{"formula": "La5Ga2Bi", "sg": "I4/mcm", "xc": "DFT-r2SCAN", "distance to the convex hull [meV per atom]": 3, "cohesive energy of the solid [eV atom⁻¹]": 4.16, "DOS at EF [per eV per atom]": 0.71, "bare linear specific-heat coefficient γb [mJ/(mol K²)]": 13.36, "theoretical density [g/cm^3]": 6.80, "energy of formation including the spin-orbit interaction [eV atom⁻¹]": -0.700}
{"formula": "hexagonal Er2Co12P7", "sg": "P-6, #174", "xc": "DFT-r2SCAN", "distance to the convex hull [meV per atom]": 1, "DOS at EF [per eV per atom]": 0.39, "bare linear specific-heat coefficient γb [mJ/(mol K²)]": 19.3, "theoretical density [g/cm^3]": 8.52, "total magnetic moment without the 4f contribution [μB per formula unit]": 6.63}
{"formula": "Mg3Pd3Au2", "sg": "Pmmm", "xc": "DFT-r2SCAN", "distance to the convex hull [meV per atom]": 11, "cohesive energy of the solid [eV atom⁻¹]": 3.65, "DOS at EF [per eV per atom]": 0.22, "bare linear specific-heat coefficient γb [mJ/(mol K²)]": 4.08, "theoretical density [g/cm^3]": 10.11, "energy of formation including the spin-orbit interaction [eV atom⁻¹]": -0.622}
{"formula": "hexagonal CaYPd4Ge2", "sg": "P-6m2, #187", "xc": "DFT-r2SCAN", "distance to the convex hull [meV per atom]": 87, "cohesive energy of the solid [eV atom⁻¹]": 4.57, "DOS at EF [per eV per atom]": 0.49, "bare linear specific-heat coefficient γb [mJ/(mol K²)]": 9.36, "theoretical density [g/cm^3]": 7.72}